Within r2SCAN+rVV10, N_i in AgCu2SbTe4 [I-42m, tetragonal] is found to have an excess volume of the cell with one added N atom over the pristine cell of 0.7 Å3 and a ΔM_tot of the cell on adding one N atom of 0.00 μ_B.